formula; space group; case; theory; result
LiRuPdSi; F-43m; 99Ru Mössbauer effect; r²SCAN; "isomer shift against Ru metal (Ru) -0.52 mm/s; quadrupole coupling (Ru) 0.00 mm/s"
VMnRuGa; F-43m; 99Ru Mössbauer effect; r²SCAN; "isomer shift against Ru metal (Ru) -0.20 mm/s; quadrupole coupling (Ru) -0.15 mm/s; field gradient Vzz (Ru) -1.87 ×10²¹ V/m²; field gradient's asymmetry (Ru) 0.00"
Ta₃Nb₃Ru₂; Immm; 99Ru Mössbauer effect; r²SCAN; "isomer shift against Ru metal (Ru) -0.04 mm/s; quadrupole coupling (Ru) -0.53 mm/s; field gradient Vzz (Ru) -6.80 ×10²¹ V/m²; field gradient's asymmetry (Ru) 0.01"
Y₂RuRhAl; Imm2; 99Ru Mössbauer effect; r²SCAN; "isomer shift against Ru metal (Ru) 0.00 mm/s; quadrupole coupling (Ru) -1.13 mm/s; field gradient Vzz (Ru) -14.6 ×10²¹ V/m²; field gradient's asymmetry (Ru) 0.39"
RhGeRuO₆; P4₂nm; 99Ru Mössbauer effect; r²SCAN; "isomer shift against Ru metal (Ru) -0.13 mm/s; quadrupole coupling (Ru) 1.42 mm/s; field gradient Vzz (Ru) 18.3 ×10²¹ V/m²; field gradient's asymmetry (Ru) 0.22"